Calculated properties

## tetragonal Mn2Fe (I4/mmm, no. 139)
r2SCAN meta-GGA results
plasma frequency: 3.43 eV
rms Fermi velocity: 2.47 ×10⁵ m/s
resistivity times mean free path: 11.9 ×10⁻¹⁶ Ω m²
lowest plasma frequency: 3.32 eV
highest plasma frequency: 3.65 eV
resistivity times mean free path along best axis: 9.69 ×10⁻¹⁶ Ω m²

## orthorhombic La4AuGa3 (Pmm2, no. 25)
r2SCAN meta-GGA results
plasma frequency: 2.44 eV
rms Fermi velocity: 2.86 ×10⁵ m/s
resistivity times mean free path: 26.6 ×10⁻¹⁶ Ω m²
lowest plasma frequency: 1.96 eV
highest plasma frequency: 2.82 eV
resistivity times mean free path along best axis: 20.2 ×10⁻¹⁶ Ω m²

## monoclinic Ca2B5 (C2/c, no. 15)
r2SCAN meta-GGA results
plasma frequency: 2.02 eV
rms Fermi velocity: 2.68 ×10⁵ m/s
resistivity times mean free path: 35.3 ×10⁻¹⁶ Ω m²
lowest plasma frequency: 1.60 eV
highest plasma frequency: 2.30 eV
resistivity times mean free path along best axis: 29.2 ×10⁻¹⁶ Ω m²

## tetragonal Yb2MgSi2 (P4/mbm, no. 127)
r2SCAN meta-GGA results
plasma frequency: 2.09 eV
rms Fermi velocity: 1.52 ×10⁵ m/s
resistivity times mean free path: 21.5 ×10⁻¹⁶ Ω m²
lowest plasma frequency: 1.82 eV
highest plasma frequency: 2.54 eV
resistivity times mean free path along best axis: 14.0 ×10⁻¹⁶ Ω m²

## HfRu2IrB (P4/mmm)
r2SCAN meta-GGA results
plasma frequency: 3.93 eV
rms Fermi velocity: 5.58 ×10⁵ m/s
resistivity times mean free path: 18.0 ×10⁻¹⁶ Ω m²
lowest plasma frequency: 3.46 eV
highest plasma frequency: 4.15 eV
resistivity times mean free path along best axis: 16.5 ×10⁻¹⁶ Ω m²

## monoclinic In5Sn2Bi5 (C2/m, no. 12)
r2SCAN+rVV10 results
plasma frequency: 5.82 eV
rms Fermi velocity: 8.80 ×10⁵ m/s
resistivity times mean free path: 13.6 ×10⁻¹⁶ Ω m²
lowest plasma frequency: 5.37 eV
highest plasma frequency: 6.23 eV
resistivity times mean free path along best axis: 12.4 ×10⁻¹⁶ Ω m²

## Ca2MnPt3Ga4 (P-4m2)
r2SCAN meta-GGA results
plasma frequency: 3.43 eV
rms Fermi velocity: 4.22 ×10⁵ m/s
resistivity times mean free path: 18.6 ×10⁻¹⁶ Ω m²
lowest plasma frequency: 2.38 eV
highest plasma frequency: 3.85 eV
resistivity times mean free path along best axis: 14.7 ×10⁻¹⁶ Ω m²

## tetragonal Ba2AgZn3Sb4 (P-4m2, no. 115)
r2SCAN+rVV10 results
plasma frequency: 4.65 eV
rms Fermi velocity: 9.58 ×10⁵ m/s
resistivity times mean free path: 24.5 ×10⁻¹⁶ Ω m²
lowest plasma frequency: 0.74 eV
highest plasma frequency: 5.67 eV
resistivity times mean free path along best axis: 16.6 ×10⁻¹⁶ Ω m²

## tetragonal CaLa2Sn9 (P4/mmm, no. 123)
r2SCAN meta-GGA results
plasma frequency: 6.11 eV
rms Fermi velocity: 8.64 ×10⁵ m/s
resistivity times mean free path: 12.4 ×10⁻¹⁶ Ω m²
lowest plasma frequency: 6.03 eV
highest plasma frequency: 6.25 eV
resistivity times mean free path along best axis: 11.8 ×10⁻¹⁶ Ω m²

## tetragonal SrAu2Zn9 (I41/amd, no. 141)
r2SCAN meta-GGA results
plasma frequency: 3.98 eV
rms Fermi velocity: 5.86 ×10⁵ m/s
resistivity times mean free path: 20.2 ×10⁻¹⁶ Ω m²
lowest plasma frequency: 3.21 eV
highest plasma frequency: 4.32 eV
resistivity times mean free path along best axis: 17.7 ×10⁻¹⁶ Ω m²

## RhPd4Au (C2/m)
r2SCAN meta-GGA results
plasma frequency: 5.09 eV
rms Fermi velocity: 4.00 ×10⁵ m/s
resistivity times mean free path: 9.57 ×10⁻¹⁶ Ω m²
lowest plasma frequency: 4.64 eV
highest plasma frequency: 5.54 eV
resistivity times mean free path along best axis: 7.96 ×10⁻¹⁶ Ω m²

## Ag3ZnIn (P-1)
r2SCAN meta-GGA results
plasma frequency: 6.70 eV
rms Fermi velocity: 11.8 ×10⁵ m/s
resistivity times mean free path: 13.7 ×10⁻¹⁶ Ω m²
lowest plasma frequency: 6.23 eV
highest plasma frequency: 7.23 eV
resistivity times mean free path along best axis: 12.1 ×10⁻¹⁶ Ω m²

## orthorhombic Ag6Zn5In (Cmmm, no. 65)
r2SCAN meta-GGA results
plasma frequency: 8.06 eV
rms Fermi velocity: 13.2 ×10⁵ m/s
resistivity times mean free path: 10.4 ×10⁻¹⁶ Ω m²
lowest plasma frequency: 7.53 eV
highest plasma frequency: 8.42 eV
resistivity times mean free path along best axis: 9.63 ×10⁻¹⁶ Ω m²

## cubic TiCoRuSi (F-43m, no. 216)
r2SCAN meta-GGA results
plasma frequency: 3.00 eV
rms Fermi velocity: 3.68 ×10⁵ m/s
resistivity times mean free path: 20.5 ×10⁻¹⁶ Ω m²

## monoclinic Pd2Pt3Cu2 (C2/m, no. 12)
r2SCAN meta-GGA results
plasma frequency: 4.41 eV
rms Fermi velocity: 3.14 ×10⁵ m/s
resistivity times mean free path: 9.04 ×10⁻¹⁶ Ω m²
lowest plasma frequency: 3.41 eV
highest plasma frequency: 5.68 eV
resistivity times mean free path along best axis: 5.73 ×10⁻¹⁶ Ω m²

## tetragonal ScTiPt2Cu2Al2 (P-4m2, no. 115)
r2SCAN meta-GGA results
plasma frequency: 3.49 eV
rms Fermi velocity: 3.70 ×10⁵ m/s
resistivity times mean free path: 15.8 ×10⁻¹⁶ Ω m²
lowest plasma frequency: 3.35 eV
highest plasma frequency: 3.56 eV
resistivity times mean free path along best axis: 15.4 ×10⁻¹⁶ Ω m²

## orthorhombic CaFe6Al6 (Immm, no. 71)
r2SCAN meta-GGA results
plasma frequency: 3.36 eV
rms Fermi velocity: 3.67 ×10⁵ m/s
resistivity times mean free path: 18.7 ×10⁻¹⁶ Ω m²
lowest plasma frequency: 2.47 eV
highest plasma frequency: 4.60 eV
resistivity times mean free path along best axis: 10.9 ×10⁻¹⁶ Ω m²

## tetragonal BaMg6Cd2 (P4/mmm, no. 123)
r2SCAN meta-GGA results
plasma frequency: 5.30 eV
rms Fermi velocity: 8.02 ×10⁵ m/s
resistivity times mean free path: 14.6 ×10⁻¹⁶ Ω m²
lowest plasma frequency: 4.23 eV
highest plasma frequency: 5.77 eV
resistivity times mean free path along best axis: 12.2 ×10⁻¹⁶ Ω m²

## orthorhombic CaLaCuSi3 (Fmmm, no. 69)
r2SCAN meta-GGA results
plasma frequency: 2.83 eV
rms Fermi velocity: 3.84 ×10⁵ m/s
resistivity times mean free path: 25.5 ×10⁻¹⁶ Ω m²
lowest plasma frequency: 2.13 eV
highest plasma frequency: 3.57 eV
resistivity times mean free path along best axis: 16.7 ×10⁻¹⁶ Ω m²

## orthorhombic PrCoAl4 (Pmma, no. 51)
r2SCAN meta-GGA results
plasma frequency: 1.93 eV
rms Fermi velocity: 3.31 ×10⁵ m/s
resistivity times mean free path: 50.2 ×10⁻¹⁶ Ω m²
lowest plasma frequency: 1.75 eV
highest plasma frequency: 2.06 eV
resistivity times mean free path along best axis: 46.8 ×10⁻¹⁶ Ω m²

## Ca2Ru2Si2B (C2/m)
r2SCAN meta-GGA results
plasma frequency: 3.13 eV
rms Fermi velocity: 4.62 ×10⁵ m/s
resistivity times mean free path: 23.9 ×10⁻¹⁶ Ω m²
lowest plasma frequency: 2.31 eV
highest plasma frequency: 3.54 eV
resistivity times mean free path along best axis: 18.9 ×10⁻¹⁶ Ω m²

## cubic Y2IrAu (Fm-3m, no. 225)
r2SCAN meta-GGA results
plasma frequency: 5.73 eV
rms Fermi velocity: 7.17 ×10⁵ m/s
resistivity times mean free path: 11.1 ×10⁻¹⁶ Ω m²

## monoclinic Zr2Ti4Cu3N3 (C2/c, no. 15)
r2SCAN meta-GGA results
plasma frequency: 3.10 eV
rms Fermi velocity: 2.78 ×10⁵ m/s
resistivity times mean free path: 15.1 ×10⁻¹⁶ Ω m²
lowest plasma frequency: 2.07 eV
highest plasma frequency: 3.66 eV
resistivity times mean free path along best axis: 11.2 ×10⁻¹⁶ Ω m²

## YSc2Ag2 (P4/mbm)
r2SCAN meta-GGA results
plasma frequency: 2.46 eV
rms Fermi velocity: 2.32 ×10⁵ m/s
resistivity times mean free path: 20.7 ×10⁻¹⁶ Ω m²
lowest plasma frequency: 2.29 eV
highest plasma frequency: 2.78 eV
resistivity times mean free path along best axis: 18.3 ×10⁻¹⁶ Ω m²